Computed values

revPBE+D3(BJ) run on CdCl2 (R-3m) finished: unit-cell volume (hexagonal axes, 9 atoms) = 221.2 Å³
r2SCAN run on Na3Er4MgPd24O32 (Imm2) finished: unit-cell volume (Z = 2) = 1519 Å³